r2SCAN+rVV10 predicts that CsCeVS₄ in P2₁/m, monoclinic has a distance to the convex hull of 69 meV per atom, an energy of cohesion of 4.86 eV/atom and a crystallographic density Dx of 3.80 g/cc. DFT-HSE06 predicts that a neutral C vacancy defect (v_C) (next to 6 Sc) in Sc₃BC₃ in P4/mmm, tetragonal (28-atom simulation cell, with respect to the elemental phases) (remark: doubtful: it includes the strain energy of another functional's geometry) has an E_form of 0.64 eV. r2SCAN+SOC predicts that CdSnSbAs in Cc, monoclinic (remark: The undoped crystal's own electrons and holes change the coefficient by 10 μV/K or more up to 10¹⁹ per cm³ at 300 K, up to 10¹⁹ at 600 K and up to 10²⁰ at 900 K, and the second set's often at heavier doping and lower temperature too. Those values, of which some even have their sign reversed, hang on the gap, and on giving electrons and holes the same relaxation time. r2SCAN usually makes a gap too narrow. HSE06 gives these bands a gap of 0.09 eV) has an undoped conductivity-to-relaxation-time ratio in the third most conductive principal direction at 300 K of 0.27 ×10¹⁸ per Ω m s, an undoped conductivity-to-relaxation-time ratio in the third most conductive principal direction at 600 K of 0.90 ×10¹⁸ per Ω m s and an undoped conductivity-to-relaxation-time ratio in the third most conductive principal direction at 900 K of 1.7 ×10¹⁸ per Ω m s. DFT-r2SCAN predicts that Sr₂RhPtN in P4/mmm, tetragonal has a total magnetic moment per atom of 0.00 μB/atom.